K4GeSe4 (Pnma)
functional: r2SCAN+rVV10
volume of the conventional unit cell (36 atoms): 1165 Å³
volume per atom: 32.37 Å³

CsTa₁₆C₈P₄Se₈ (#156)
functional: r2SCAN
volume of the conventional unit cell: 676.4 Å³
number of formula units Z: 1

Eu₃PBi (#187)
functional: PET-OMat-S (machine-learned potential)
volume of the conventional unit cell: 199.8 Å³
number of formula units Z: 1
volume per atom: 39.96 Å³

Si₁₇C₁₈ (#146)
functional: r2SCAN
volume of the conventional unit cell (hexagonal axes, Z = 6): 2140 Å³
volume per atom: 10.19 Å³

rock salt germanium monosulfide (#225)
functional: r2SCAN
volume of the conventional unit cell: 157.0 Å³
number of atoms in the cell: 8

YAlCO (P63mc)
functional: r2SCAN+D4
volume of the conventional unit cell (Z = 2): 106.3 Å³

Ta2Co3Ag2 (R3m)
functional: PBEsol
volume of the conventional unit cell (hexagonal axes): 304.3 Å³
number of formula units Z: 3
volume per atom: 14.49 Å³

YCo2Ge2 (I4/mmm)
functional: PBEsol
volume of the conventional unit cell (10 atoms): 153.1 Å³

La3Cu2GaO9 (P-3c1)
functional: r2SCAN+U
volume of the conventional unit cell: 350.1 Å³
number of formula units Z: 2

FrNaCuPo₂ (#119)
functional: HSE06
volume of the conventional unit cell: 347.5 Å³
number of formula units Z: 2

Cu₃In (#225)
functional: r2SCAN
volume of the conventional unit cell (16 atoms): 221.3 Å³
volume per atom: 13.83 Å³

YFe2B2 (I4/mmm)
functional: r2SCAN
volume of the conventional unit cell: 119.2 Å³
number of formula units Z: 2
volume per atom: 11.92 Å³

Cl (R-3m)
functional: PET-MAD-S 1.6+D3(BJ) (machine-learned potential)
volume of the conventional unit cell (hexagonal axes, 6 atoms): 167.0 Å³
volume per atom: 27.83 Å³

Li₆Ge₂C₆Te₅ (#166)
functional: r2SCAN+rVV10
volume of the conventional unit cell (hexagonal axes): 1070 Å³
number of formula units Z: 3
volume per atom: 18.77 Å³

Ga₄AlN₄As (#160)
functional: HSE06
volume of the conventional unit cell (hexagonal axes, Z = 3): 392.2 Å³

Ca2AlTaO6 (Fm-3m)
functional: HSE06
volume of the conventional unit cell: 450.6 Å³
number of atoms in the cell: 40

InGa2N3 (Imm2)
functional: RPBE
volume of the conventional unit cell (Z = 2): 163.4 Å³

NaLiGa2Te4 (I222)
functional: HSEsol
volume of the conventional unit cell: 435.4 Å³
number of atoms in the cell: 16

Nb2O5 (Pbam)
functional: PBEsol
volume of the conventional unit cell: 236.5 Å³
number of formula units Z: 2

Heusler NbRu₂Ga
functional: LDA
volume of the conventional unit cell (16 atoms): 225.4 Å³

Fe₂Ni₅ (#166)
functional: PBEsol
volume of the conventional unit cell (hexagonal axes): 222.2 Å³
number of formula units Z: 3

RbGe₃TaO₉ (#188)
functional: r2SCAN
volume of the conventional unit cell (Z = 2): 441.6 Å³

vanadium arsenide (VAs) (#194)
functional: r2SCAN+rVV10
volume of the conventional unit cell (4 atoms): 64.64 Å³

cobalt dioxide (CoO₂) (#62)
functional: r2SCAN+U
volume of the conventional unit cell: 229.7 Å³
number of formula units Z: 8

orthorhombic tridymite (SiO2) (C2221)
functional: Tersoff (force field)
volume of the conventional unit cell: 376.9 Å³
number of atoms in the cell: 24

Ba₂LaNbO₆ (#87)
functional: r2SCAN+rVV10
volume of the conventional unit cell (Z = 2): 320.1 Å³

Ba₂SeH₂ (#139)
functional: HSE06
volume of the conventional unit cell: 242.5 Å³
number of atoms in the cell: 10
volume per atom: 24.25 Å³

IrSnS (#14)
functional: r2SCAN+SOC
volume of the conventional unit cell: 226.6 Å³
number of atoms in the cell: 12
volume per atom: 18.88 Å³

ZnPb3S3Se (R3m)
functional: PBEsol
volume of the conventional unit cell (hexagonal axes): 565.9 Å³
number of formula units Z: 3
volume per atom: 23.58 Å³

gallium arsenate (GaAsO₄) (#20)
functional: HSE06
volume of the conventional unit cell: 380.1 Å³
number of formula units Z: 4

magnesium telluride (MgTe) (#225)
functional: vdW-DF3-opt1
volume of the conventional unit cell (Z = 4): 207.8 Å³

LiCu2O3 (C2/m)
functional: r2SCAN
volume of the conventional unit cell: 225.4 Å³
number of formula units Z: 4
volume per atom: 9.390 Å³